Calculated properties

Task: estimate the DFT (r2SCAN) result for Ba2AlH7 (C2/c).
Answer: energy above hull (E_hull) 0.0 meV atom⁻¹, cohesive energy (E_coh) 2.93 eV atom⁻¹ and density 3.64 g/cc

Task: estimate the r²SCAN+rVV10 result for N2S3O2 (C2/c).
Answer: energy above hull (E_hull) 309 meV atom⁻¹, cohesive energy (E_coh) 3.66 eV atom⁻¹ and density 2.23 g/cc